Simulation summary

- orthorhombic Y2TiO5 (Pnma), element: O, site: O2: the Bethe-Salpeter equation for an X-ray absorption spectrum (on r2SCAN's bands) (remark: at one of O's 5 sites) cross-section at the first peak of the O K edge by the Bethe-Salpeter equation 1.30 Mb